InGaAl2P4 in Pmm2, neutral In-on-Al antisite, 64-atom cell by PBEsol -> calculated largest energy gap near the Fermi level 1.415 eV, calculated electronic gap between occupied and empty levels 1.415 eV
Te$_{4}$O$_{9}$ in R-3, no. 148 by LDA -> calculated largest energy gap near the Fermi level 2.201 eV, calculated electronic gap between occupied and empty levels 2.201 eV